According to r²SCAN, CaRhPtGa2 [I-4m2] has a n(Rh 4d) per atom summed over filled states of 8.5, a normalized first moment of the occupied Rh 4d projected density of states about EF of -2.40 eV, a n(Pt 5d) per atom summed over filled states of 9.0, a normalized first moment of the occupied Pt 5d projected density of states about EF of -3.67 eV, a n(Ga 4s) per atom summed over filled states of 1.3 and a normalized first moment of the occupied Ga 4s projected density of states about EF of -6.93 eV. According to r²SCAN, YNi4Sb2 [P42/mnm] has an average Bader charge of Y of 1.65 e, an average Bader charge of Ni of -0.17 e and an average Bader charge of Sb of -0.48 e. According to rVV10, 2H-tin(IV) sulfide [P-3m1] ([0001]–[11-20] shear strain: +2.25%) has an E_strain of 0.378 meV per atom and a shear stress of 0.228 GPa. According to Eliashberg theory (on r²SCAN's linear response, with PBEsol's spin-orbit correction), Hf2SiAs3 [P-4m2] has a γ (r2SCAN, with SOC correction if any) of 5.15 mJ/(mol K²), an anisotropic Eliashberg Tc (r2SCAN, with any spin-orbit correction) of 0.4 K, a λe-ph of 0.415, an isotropic Eliashberg Tc (r2SCAN, SOC-corrected where applicable) of 0.3 K, a clean-limit λL (r2SCAN, SOC-corrected where applicable) of 63 nm and an intrinsic coherence length ξ0 (r²SCAN, SOC-corrected where applicable) of 1796 nm. According to r²SCAN, Zr6Zn5Ga [Immm] has a ħω_p of 2.99 eV, an rms electron group velocity at EF of 3.39 ×10⁵ m/s, an interconnect figure of merit ρλ of 20.2 ×10⁻¹⁶ Ω m², a lowest Drude plasma frequency of 2.96 eV, a ħω_p (max) of 3.03 eV and a resistivity scaling figure of merit ρλ for the best axis of 19.9 ×10⁻¹⁶ Ω m². According to r²SCAN, Mg2RhSi2 [C2/m] (remark: metallic, and in good metals electrons carry most of the heat) has a bulk/shear modulus ratio of 2.16, a longitudinal acoustic velocity of 6.33 km/s, a transverse sound velocity of 3.39 km/s, a mean sound speed of 3.78 km/s, a Debye temperature (ΘD) of 441 K and a κ_min of 1.1 W/(m·K). According to r²SCAN+rVV10, Rb2ZnGeTe4 [C2/c] has a density ρ of 4.62 g/cm^3, a formation energy with respect to competing phases of 14 meV per atom and an E_coh per atom of 2.89 eV/atom. At the HSE06 + SOC level, electron transport in BaCaTa2O7 [Immm] shows an absolute Seebeck coefficient S(T = 600 K) at doping level N = 1e+18 cm⁻³ of -579 uV/K, an absolute Seebeck coefficient S(T = 600 K) at doping level N = 1e+19 cm⁻³ of -382 uV/K, an absolute Seebeck coefficient S(T = 600 K) at doping level N = 1e+20 cm⁻³ of -192 uV/K and an absolute Seebeck coefficient S(T = 600 K) at doping level N = 1e+21 cm⁻³ of -45 uV/K.